Within PBEsol, titanium mononitride (TiN) is found to have a directionally averaged linear coefficient of thermal expansion (CTE) at 300 K of 6.523 10⁻⁶/K, an average Grüneisen parameter at 300 K of 1.784, a Cp at 300 K of 37.22 J/(mol K) and a S(298.15 K) of 29.38 J/(mol K). As measured, it has a linear thermal expansion coefficient of 9.3 10⁻⁶/K (293 to 1273 K), a heat capacity of 37.1 J/(mol K) (B1, 298.15 K) and a standard entropy of 30.3 J/(mol K) (from free-energy function at 298.15 K).

Within harmonic phonons (r2SCAN+U, with PBE+U's Born charges), MnAs2O6 (space group P-31m) is found to have a lattice vibrational entropy at 298 K from r²SCAN+U harmonic phonons of 135.9 J/(mol K), a lowest phonon frequency at cell-doubling wave vectors (r2SCAN+U, negative if imaginary) of 79 1/cm, an upper limit over lower limit of the lowest-frequency gap in the r2SCAN+U phonon spectrum (set to 1 without a gap) of 1, a highest zone-centre mode frequency from r²SCAN+U, neglecting LO–TO splitting of 741 1/cm, an imaginary soft-mode frequency from r2SCAN with a Hubbard U correction (most negative value, 0 if none) of 0 1/cm and a lowest q = 0 optical phonon wavenumber at the r2SCAN+U level (negative for an unstable mode) of 171 1/cm.